Calculated properties

formula & space group & theory & result \\
\hline
CaAl$_{2}$Sn$_{2}$ & No. 164 & DFT (r2SCAN) & resistivity–mean free path product along the worst axis 105 ×10⁻¹⁶ Ω m² \\
V4Mo3Al & P4/mmm & DFT (r2SCAN) & resistivity–mean free path product along the worst axis 15.7 ×10⁻¹⁶ Ω m² \\
SrRh$_{6}$GeSb$_{3}$ & No. 187 & DFT (r2SCAN) & resistivity–mean free path product along the worst axis 24.1 ×10⁻¹⁶ Ω m² \\
Ba$_{2}$AgZn$_{6}$Ga & No. 12 & DFT (r2SCAN) & resistivity–mean free path product along the worst axis 32.4 ×10⁻¹⁶ Ω m² \\
V$_{9}$Cu & No. 65 & DFT (r2SCAN) & resistivity–mean free path product along the worst axis 13.2 ×10⁻¹⁶ Ω m² \\
Ag$_{2}$SbTe$_{5}$ & No. 2 & r2SCAN+rVV10 & resistivity–mean free path product along the worst axis 16.0 ×10⁻¹⁶ Ω m² \\
La$_{2}$IrGe$_{3}$ & No. 191 & DFT (r2SCAN) & resistivity–mean free path product along the worst axis 27.1 ×10⁻¹⁶ Ω m² \\
LiSnS2 & R-3m & DFT (r2SCAN) & resistivity–mean free path product along the worst axis 23.7 ×10⁻¹⁶ Ω m² \\
NaCu$_{4}$F$_{8}$ & No. 12 & r2SCAN+U & resistivity–mean free path product along the worst axis 550 ×10⁻¹⁶ Ω m²; current spin polarization -100 % \\
Sc$_{3}$N$_{2}$ & No. 166 & DFT (r2SCAN) & resistivity–mean free path product along the worst axis 32.5 ×10⁻¹⁶ Ω m² \\
LaNiAs$_{2}$ & No. 129 & DFT (r2SCAN) & resistivity–mean free path product along the worst axis 48.8 ×10⁻¹⁶ Ω m² \\
Y3Pd4Sn4 & Immm & DFT (r2SCAN) & resistivity–mean free path product along the worst axis 62.9 ×10⁻¹⁶ Ω m² \\
TiNi$_{6}$Pd & No. 123 & DFT (r2SCAN) & resistivity–mean free path product along the worst axis 9.61 ×10⁻¹⁶ Ω m²; current spin polarization 20 % \\
Sc$_{5}$Zr$_{4}$ & No. 139 & DFT (r2SCAN) & resistivity–mean free path product along the worst axis 30.7 ×10⁻¹⁶ Ω m² \\
Ac$_{2}$VN$_{3}$ & No. 15 & DFT (r2SCAN) & resistivity–mean free path product along the worst axis 70.0 ×10⁻¹⁶ Ω m²; current spin polarization -2 % \\
Ti2ZnN & R-3m & DFT (r2SCAN) & resistivity–mean free path product along the worst axis 15.3 ×10⁻¹⁶ Ω m² \\
ScTi$_{3}$Ir$_{4}$ & No. 123 & DFT (r2SCAN) & resistivity–mean free path product along the worst axis 16.3 ×10⁻¹⁶ Ω m² \\
CrB-type YbSi & No. 63 & DFT (r2SCAN) & resistivity–mean free path product along the worst axis 23.1 ×10⁻¹⁶ Ω m² \\
VPd$_{3}$ & No. 194 & DFT (r2SCAN) & resistivity–mean free path product along the worst axis 16.9 ×10⁻¹⁶ Ω m² \\
Fe$_{4}$Co & No. 12 & DFT (r2SCAN) & resistivity–mean free path product along the worst axis 11.5 ×10⁻¹⁶ Ω m²; current spin polarization 68 % \\
La$_{2}$Y$_{3}$Ni$_{2}$ & No. 12 & DFT (r2SCAN) & resistivity–mean free path product along the worst axis 26.5 ×10⁻¹⁶ Ω m²; current spin polarization 7 % \\
Ni$_{3}$Cu$_{13}$ & No. 38 & DFT (r2SCAN) & resistivity–mean free path product along the worst axis 9.95 ×10⁻¹⁶ Ω m² \\
TiMn$_{3}$Rh$_{4}$ & No. 123 & DFT (r2SCAN) & resistivity–mean free path product along the worst axis 55.4 ×10⁻¹⁶ Ω m² \\
LiNb$_{4}$O$_{6}$ & No. 47 & DFT (r2SCAN) & resistivity–mean free path product along the worst axis 23.4 ×10⁻¹⁶ Ω m² \\
Ti$_{3}$MnIr$_{4}$ & No. 123 & DFT (r2SCAN) & resistivity–mean free path product along the worst axis 21.4 ×10⁻¹⁶ Ω m²; current spin polarization 22 % \\
Pd2AgSe & Cmcm & DFT (r2SCAN) & resistivity–mean free path product along the worst axis 16.2 ×10⁻¹⁶ Ω m² \\
ScZrRuRh & P4mm & DFT (r2SCAN) & resistivity–mean free path product along the worst axis 33.1 ×10⁻¹⁶ Ω m² \\
Zr$_{2}$Ni$_{3}$Si$_{5}$ & No. 72 & DFT (r2SCAN) & resistivity–mean free path product along the worst axis 37.0 ×10⁻¹⁶ Ω m² \\
Y2NiSb4 & P-4m2 & r2SCAN+rVV10 & resistivity–mean free path product along the worst axis 87.0 ×10⁻¹⁶ Ω m² \\
V$_{2}$CuGa & No. 123 & DFT (r2SCAN) & resistivity–mean free path product along the worst axis 20.3 ×10⁻¹⁶ Ω m² \\
LaCu$_{6}$Al$_{5}$ & No. 70 & DFT (r2SCAN) & resistivity–mean free path product along the worst axis 29.1 ×10⁻¹⁶ Ω m² \\
Ag$_{2}$CoF$_{5}$ & No. 55 & r2SCAN+U+rVV10 & resistivity–mean free path product along the worst axis 153 ×10⁻¹⁶ Ω m²; current spin polarization -100 % \\